Simulation summary

At the HISS level, LaBr2I in Cmcm, orthorhombic (remark: doubtful: it relaxed to a cell whose proportions differ from the given one's by over 8%) shows a bulk modulus of 10 GPa. At the HSE06 level, Pt3Se4 (platinum selenide) in Fd-3m, cubic shows a theoretical band gap of 0.0 eV. At the r2SCAN level, alpha-MoGe2 shows a mean linear thermal expansion at 300 K of 7.8 ppm/K, a mean linear thermal expansion from 300 to 1000 K of 8.3 ppm/K, a fully quasi harmonic thermal expansion at 300 K of 8.1 ppm/K, a mean Gruneisen parameter at 300 K of 1.62, a thermal pressure at 300 K of 3.9 MPa/K and a zero point swelling of 0.37 % of volume. At the r2SCAN+U level, Mg8Mn3O11 (magnesium manganese oxide) in R-3m, rhombohedral shows a largest atomic moment of 4.24 μB, a magnetisation of 0.00 T and a lead of parallel spins over the best other order of -48 meV per magnetic atom. At the r2SCAN+U level, ramsdellite MnO2 in Pnma, orthorhombic shows a rms displacement along one axis at 298 K (Mn) of 0.053 Å and a rms displacement along one axis at 298 K (O) of 0.067 Å. According to r2SCAN, the La-Co-Ni compound La3Co4Ni2 in C2/m, monoclinic has an elastic constant (C46) of -0.2 GPa. According to r2SCAN, La3Hf2N6 in I4/mmm has a net spin moment (with spin-orbit coupling) of 1.00 μB per formula unit. According to r2SCAN+U shifted to the HSE06 gap, TbBiNi2O6 (terbium bismuth nickel oxide) in R3, rhombohedral has a refractive index at long wavelengths of 2.23, an electronic permittivity of 4.98, a refractive index at 589 nm of 2.38, a birefringence at long wavelengths of 0.100, a birefringence at 589 nm of 0.134 and an onset of direct absorption at 1 per μm of 2.54 eV. At the r2SCAN level, the Ca-Rh-Ga compound Ca3RhGa3 in C2/m, monoclinic shows an elastic constant (C46) of -0.3 GPa. At the r2SCAN level, Sn2OCN2 in Pccn, orthorhombic shows an electrons per atom (filled shells, Sn 5s) of 1.6, a band centre from the valence band top (filled shells, Sn 5s) of -4.95 eV, an electrons per atom (filled shells, Sn 5p) of 1.3, a band centre from the valence band top (filled shells, Sn 5p) of -3.78 eV, an electrons per atom (filled shells, C 2p) of 1.9 and a band centre from the valence band top (filled shells, C 2p) of -5.96 eV. According to r2SCAN, the Al-Cu compound Al3Cu4 in I4/mmm, tetragonal has a volume of 13 Å³ per atom. At the r2SCAN+rVV10 level, the (103) surface of BaMn2Bi2 in I4/mmm (ending in Mn over Bi, from the bulk band edges) shows a surface ionization energy of 3.8 eV. According to r2SCAN+rVV10 with HSE06 band edges, GaS on WTe2 (remark: this method failed a lab check: barrier for holes) has a hole barrier from the lower sheet into the upper of 2.10 eV. According to r2SCAN, ScMnRu in Imma has an elastic constant (C11) of 165 GPa, an elastic constant (C12) of 95.8 GPa, an elastic constant (C13) of 107 GPa, an elastic constant (C22) of 224 GPa, an elastic constant (C23) of 114 GPa and an elastic constant (C33) of 177 GPa. At the r2SCAN level, GaCdPS in R3m, rhombohedral (at 300 K) shows a frequency below which heat is carried in 100 nm grains (50%) of 74 cm-1 and a frequency below which heat is carried in 100 nm grains (90%) of 135 cm-1. At the r2SCAN level, YHfCu2Ga2 in P-6m2 shows a plasma frequency of 3.53 eV, a rms Fermi velocity of 4.61 ×10⁵ m/s, a resistivity times mean free path of 20.9 ×10⁻¹⁶ Ω m², a lowest plasma frequency of 2.66 eV, a highest plasma frequency of 3.89 eV and a resistivity times mean free path along best axis of 19.7 ×10⁻¹⁶ Ω m². At the r2SCAN level, Ca2HfH8 (calcium hafnium hydride) in Imm2, orthorhombic shows a mean electron mass of 1.10 electron masses. According to HSE06, CrNi2 in P63/mmc (remark: doubtful: the cell isn't fully relaxed) has a theoretical band gap of 0.0 eV. At the HISS+SOC level, Sc3SbTe2 in Immm shows a theoretical band gap of 0.0 eV. According to r2SCAN+rVV10 with HSE06 band edges, Sb on Bi's site in BiSb7Te12 in C2/m (in the growth that favours it most) (remark: Its formation energy is below zero at every Fermi level, so either the crystal takes up this defect in bulk, or a competing phase that would limit it isn't listed) has a formation energy with Fermi level at valence band top (charge 0) of -0.13 eV. According to r2SCAN, BiLa2OF in I-4m2, tetragonal has a net moment of 0.0 μB per atom. According to r2SCAN and r2SCAN+rVV10, C3H9Cl3GaOP in Cc, monoclinic has an electronic permittivity of 2.48, an ionic permittivity of 1.19, a refractive index of 1.58, a birefringence of 0.018, a reflectance below the gap of 0.050 and an electronic polarisability of 18.9 Å³ per formula unit. According to r2SCAN, ordered Sr0.25Ca0.75 in C2/m, monoclinic has a cohesive energy of 1.99 eV/atom and a density of 1.86 g/cm³. At the rVV10 level, a 2D slab of Sb6S2Se2Te5 in C2/m, monoclinic (2 layers) shows a surface electron affinity of 4.8 eV.